First-principles data

formula & symmetry & functional & V 3d orbital occupancy per atom & band center ε_3d − E$_{F}$ of occupied V states [eV] & Cr 3d orbital occupancy per atom & band center ε_3d − E$_{F}$ of occupied Cr states [eV] & C 2p orbital occupancy per atom & band center ε_2p − E$_{F}$ of occupied C states [eV] \\
\hline
VCrC & Fdd2 & r2SCAN meta-GGA & 3.9 & -2.48 & 5.0 & -2.64 & 3.3 & -4.83 \\